First-principles data

[r²SCAN] NO3Ti4 (Pm-3m): maximum local magnetic moment = 0.71 μ_B, saturation magnetic polarisation Js = 0.04 T, abs(P(EF)) = 1 %
[r2SCAN+U] Cs2F6Mn (Fm-3m): CBM effective mass = 7.40 m_e
[r²SCAN] O8SrTa3 (Cmmm): shear modulus μ = 97 GPa, Young's modulus = 251 GPa
[r²SCAN] Mg3NP (P4/mbm): distance between the nearest magnesium and nitrogen atoms = 2.09 angstrom, distance between the nearest magnesium and phosphorus atoms = 2.70 angstrom
[r²SCAN] La2Pt8Sb (Amm2): bandwidth of hyperbolic dispersion = 0.00 eV, ⟨ε2^inter⟩ (800–2500 nm) = 45
[r²SCAN] AgAlSc (P-6m2): imaginary part of the interband dielectric function at 0.5 eV = 11, imaginary part of the interband dielectric function at 0.75 eV = 5.8, imaginary part of the interband dielectric function at 1 eV = 22, imaginary part of the interband dielectric function at 1.25 eV = 44, imaginary part of the interband dielectric function at 1.5 eV = 23, imaginary part of the interband dielectric function at 2 eV = 12
[r²SCAN] 6H-BaO3Tc (P63/mmc): shear modulus μ = 74 GPa, Young's modulus = 189 GPa
[r2SCAN+rVV10] Mg2O4S2 (C2/m): V/N = 13.3 A^3/atom